Calculated properties

According to DFT (r2SCAN), tetragonal BaCdPt (P4/nmm, #129) has a unit-cell volume of 164.0 Å³ and a number of atoms in the cell of 6.
According to DFT-PBEsol, Ag2HfP2 (C2/m) has a unit-cell volume of 176.5 Å³ and a number of formula units Z of 2.
At the PET-OMat-S (machine-learned potential) level, monoclinic Al$_3$N$_6$Sc$_2$Y (Cm, #8) shows a unit-cell volume (Z = 2) of 255.6 Å³.
According to DFT (r2SCAN), CaAg4P2 (Cmmm) has a unit-cell volume of 257.2 Å³ and a number of formula units Z of 2.
At the r2SCAN+rVV10 level, NH4Sn(HPO4)F (Pnma) shows a unit-cell volume (Z = 4) of 518.4 Å³.
According to optB88-vdW, L21 Co$_2$FeGe has a unit-cell volume of 188.0 Å³, a number of formula units Z of 4 and a volume per atom of 11.75 Å³.
At the DFT-PBEsol level, orthorhombic Cu$_2$GaIn$_3$Te$_8$ (F222, #22) shows a unit-cell volume of 1725 Å³ and a number of atoms in the cell of 56.
At the DFT (r2SCAN) level, half-Heusler BiLuNi shows a unit-cell volume of 256.3 Å³ and a number of formula units Z of 4.
At the SCAN level, tetragonal IrPt$_2$Ti (P4/mmm, #123) shows a unit-cell volume (Z = 1) of 56.83 Å³.
According to r2SCAN+rVV10, monoclinic C$_2$H$_6$N$_4$S$_2$ (C2/c, #15) has a unit-cell volume (Z = 8) of 1205 Å³.
According to hybrid DFT (HSE06), TaSi2C3 (Imm2) has a unit-cell volume (Z = 2) of 137.6 Å³.
At the r2SCAN+D3(BJ) level, hexagonal Mo$_2$S$_4$Se$_2$W (P-6m2, #187) shows a unit-cell volume (Z = 1) of 173.5 Å³.
According to DFT (r2SCAN), hexagonal BaGa$_3$Ni$_5$ (P-6m2, #187) has a unit-cell volume of 140.5 Å³ and a number of atoms in the cell of 9.
According to HSE12s, tetragonal AsCu$_3$Te$_4$ (I-42m, #121) has a unit-cell volume of 430.3 Å³, a number of formula units Z of 2 and a volume per atom of 26.89 Å³.
According to r2SCAN+rVV10, rhombohedral CaNSr (R3m, #160) has a unit-cell volume (hexagonal axes) of 237.0 Å³ and a number of atoms in the cell of 9.
At the DFT (r2SCAN) level, monoclinic BaCaCoN$_2$ (C2/m, #12) shows a unit-cell volume of 382.4 Å³, a number of atoms in the cell of 20 and a volume per atom of 19.12 Å³.
According to DFT-PBE, MoNbN (P3m1) has a unit-cell volume (Z = 1) of 39.33 Å³.
According to PET-MAD-S 1.6 (machine-learned potential), AgNaSn2Cl6 (R3) has a unit-cell volume (hexagonal axes, 30 atoms) of 883.0 Å³ and a volume per atom of 29.43 Å³.
According to DFT-PBE, rock-salt PSc has a unit-cell volume (Z = 4) of 150.2 Å³.
At the PET-OMat-S (machine-learned potential) level, Mg5Y (Cmmm) shows a unit-cell volume (12 atoms) of 293.8 Å³.
According to DFT (r2SCAN), GdCo2RuB2 (Cmmm) has a unit-cell volume (12 atoms) of 140.8 Å³.
According to DFT (r2SCAN), monoclinic SSe$_2$Ta$_2$ (P2$_1$/m, #11) has a unit-cell volume of 195.3 Å³, a number of formula units Z of 2 and a volume per atom of 19.53 Å³.
At the DFT (r2SCAN) level, tetragonal Hf$_5$Ta$_2$ (I4/mmm, #139) shows a unit-cell volume (14 atoms) of 296.6 Å³ and a volume per atom of 21.19 Å³.
At the DFT (r2SCAN) level, hexagonal Al$_6$YZr$_2$ (P6/mmm, #191) shows a unit-cell volume of 169.4 Å³ and a number of atoms in the cell of 9.
According to DFT-PBEsol, tetragonal Li$_2$NaRbS$_2$ (P4mm, #99) has a unit-cell volume of 128.6 Å³ and a number of formula units Z of 1.
At the DFT (r2SCAN) level, monoclinic B$_4$Fe$_3$Mo (Pm, #6) shows a unit-cell volume of 71.16 Å³ and a number of atoms in the cell of 8.
According to DFT (r2SCAN), LiRh6Si4 (P-6m2) has a unit-cell volume (11 atoms) of 153.6 Å³.
At the PET-OMAD-S (machine-learned potential) level, Sc2CuS (Cmcm) shows a unit-cell volume (Z = 4) of 275.3 Å³.
According to DFT-PBEsol, orthorhombic HfSi$_4$Ti (Amm2, #38) has a unit-cell volume of 179.1 Å³, a number of formula units Z of 2 and a volume per atom of 14.92 Å³.
According to MACE-MPA-0 (machine-learned potential), hexagonal CoMnSn$_2$ (P6/mmm, #191) has a unit-cell volume (Z = 3) of 214.5 Å³ and a volume per atom of 17.87 Å³.
According to GFN1-xTB (tight binding), tetragonal As$_5$Ga$_7$Sb$_2$ (I-4m2, #119) has a unit-cell volume (28 atoms) of 713.3 Å³.
According to r2SCAN+rVV10, Tl2CuAlCl6 (R3) has a unit-cell volume (hexagonal axes, 30 atoms) of 712.5 Å³.